First-principles data

Compound  Symmetry  Case  Method  Remark  Result
GaIn3O6  Ia-3, No. 206  interstitial hydrogen atom (H_i)  a hydrogen-like model (on r2SCAN's band mass)  a hydrogen-like estimate  EC − ED (DD-RSH-CAM) 0.02 eV; DD-RSH-CAM depth of the defect's deepest level from the nearer band edge 0.02 eV
Sb16Se21S3  P-1  interstitial P  the study of a defect in DD-RSH-CAM (on r2SCAN+rVV10's structures)  -  EC − ED (DD-RSH-CAM) 0.55 eV; defect acceptor level above the VBM (DD-RSH-CAM) 0.88 eV
uzonite (tetraarsenic pentasulfide)  -  interstitial silver atom (Ag_i)  the study of a defect in DD-RSH-CAM (on r2SCAN+rVV10's structures)  -  EC − ED (DD-RSH-CAM) 0.26 eV; defect acceptor level above the VBM (DD-RSH-CAM) 2.69 eV; DD-RSH-CAM depth of the defect's deepest level from the nearer band edge 0.26 eV
orthorhombic SiAs2  Pbam  interstitial N  the study of a defect in DD-RSH-CAM (with r2SCAN+rVV10's lattice and size correction)  -  EC − ED (DD-RSH-CAM) 1.52 eV; defect acceptor level above the VBM (DD-RSH-CAM) 0.92 eV; DD-RSH-CAM depth of the defect's deepest level from the nearer band edge 0.67 eV